DFT results

When Li on Ca's site in CaMgGe2O6 (C2/c) (in the growth that favours it most) is calculated with r2SCAN with HSE06 band edges, the formation energy at the VBM for charge state +2 is 1.07 eV, the formation energy at the VBM for charge state 0 is 1.66 eV and the formation energy at the VBM for charge state -1 is 3.14 eV.
We ran r²SCAN on the full-Heusler LuNi2Sn (111) surface (terminated by half a plane of Lu over Ni) and found that its γ_surf is 1.60 J/m².
When P21/m NbSe3(10-1) on Pnma CuSbS2(001) is calculated with r2SCAN+rVV10 with HSE06 band edges (remark: this method failed a lab check: a barrier's change between two metals on one substrate), the electron Schottky barrier is 0.78 eV and the hole Schottky barrier is 0.86 eV.
We ran r²SCAN on PtIn (C2/m) and found that its ΔEf is -0.57 eV atom⁻¹.
When C16H20Cl2NiO10 (P-1) is calculated with r2SCAN+rVV10, the elastic stiffness constant C11 is 34.6 GPa, the elastic stiffness constant C12 is 9.8 GPa, the elastic stiffness constant C13 is 18.7 GPa, the elastic stiffness constant C22 is 23.1 GPa, the elastic stiffness constant C23 is 9.9 GPa and the elastic stiffness constant C33 is 27.9 GPa.
When Ag2BiSbTe4 (P2/m) is calculated with HSE06, the theoretical band gap including spin-orbit coupling is 0.00 eV.
We ran RPBE on the MgAg7Zn4 (-121) surface (P-1) (remark: on (−121), next to Ag and Mg) and found that its RPBE activation energy for O2* dissociation is 0.33 eV and its transition-state energy ETS for dissociative adsorption of O2 with the RPBE functional is -0.869 eV.
We ran r²SCAN on CrFeIr2 (Pmm2) and found that its incompressibility is 223 GPa.
When Ba3CoNb2O9 (P-3m1) is calculated with r2SCAN+U, the mean Bader effective charge QB of Ba is 1.59 e, the mean Bader effective charge QB of Co is 1.44 e, the mean Bader effective charge QB of Nb is 2.80 e and the mean Bader effective charge QB of O is -1.31 e.
We ran r²SCAN on Y3BC3 (P4/mmm) and found that its electric field gradient (EFG) Vzz at boron nuclei is -3.34 ×10²¹ V/m², its ηQ(B) is 0.00, its magnitude of e²qQ/h at the B site is 3.28 MHz and its highest ν_NQR(B) is 1.64 MHz.
When Ti4Mo3Rh (Pmmm) is calculated with r²SCAN, the V/N is 15.4 Å3/atom.
We ran vdW-DF2 on rock-salt PbSe (Fm-3m) (-1.2% isotropic strain within the (110) plane) and found that its frequency of the lowest Γ-point optical mode (negative values denote imaginary frequencies) is -25.52 cm^-1.